Q: What does r2SCAN+rVV10 give for Mn2PS6 in P-31m (at 600 K)?
A: The κ_lat is 15 W/(m K), the monoisotopic lattice thermal conductivity is 15 W/(m K), the κph with boundary scattering for 100 nm grains is 11 W/(m K), the lattice thermal diffusivity (D_lat) is 6.9 mm²/s, the constant-volume heat capacity is 2.22 MJ/(m³ K) and the heat-capacity-weighted anharmonic linewidth (% of frequency) is 1.0.

Q: What does r2SCAN+U give for triclinic UBaNa2F8 in P1, no. 1?
A: The ΔHf is -3.74 eV per atom.